Simulation summary

Crystal	Space group	System	Functional	Result
antifluorite dicalcium silicide	-	-	a calculation of effective masses (r2SCAN on HSE06's structure, without spin-orbit coupling)	mean hole effective mass mh* 2.21 m_0; electron DOS mass 0.97 m_0; effective electron mass mn* in the direction of lowest mass 0.49 m_0; electron effective mass in the heaviest direction 0.49 m_0; energy separation to the next conduction band at the CBM 1.34 eV; m*_DOS,h 20.34 m_0
cubic stannic iodide (SnI4)	P-43m, No. 215	-	r2SCAN+rVV10	mass of iodine liberated in step 1 relative to initial sample mass 40.5 %
rhombohedral In2PN	R3m, No. 160	-	GGA-PBEsol	ΔEf 0.06 eV atom⁻¹
B2 cobalt monoaluminide	Pm-3m, No. 221	ε_biax = +2.25% in the (111) plane	EAM (force field)	energy difference ΔE with respect to the unstrained lattice 9.190 meV per atom; average in-plane stress (tensile positive) 4.667 GPa